Computed values

PET-OMat-S (machine-learned potential) predicts that V4AgAlC2 (space group P-6m2) has a volume of the unit cell of 99.02 Å³ and a number of atoms in the cell of 8. MACE-MPA-0 (machine-learned potential) gives ZrScAg5Hg (space group Amm2, orthorhombic) a volume of the unit cell of 309.1 Å³ and a number of formula units Z of 2. PET-OMAD-S (machine-learned potential) gives Ca2Hg3Si (space group R-3m) a volume of the unit cell (hexagonal axes, Z = 3) of 407.9 Å³. GGA-PBEsol gives Sc2IrAgAl4 (space group Pm, monoclinic) a volume of the unit cell (8 atoms) of 138.3 Å³. MACE-MPA-0 (machine-learned potential) gives LaCo2P (space group Cmmm, orthorhombic) a volume of the unit cell of 256.4 Å³ and a number of atoms in the cell of 16. r²SCAN gives Na2HgIn3 (space group Pmm2, orthorhombic) a volume of the unit cell (Z = 1) of 152.6 Å³. GGA-PBEsol gives VMn2Ga (space group Fm-3m, cubic) (remark: doubtful) a volume of the unit cell of 188.5 Å³ and a number of formula units Z of 4. GGA-PBEsol predicts that KMgAlH6 (space group I4/mmm, tetragonal) has a volume of the unit cell of 419.8 Å³ and a number of atoms in the cell of 36.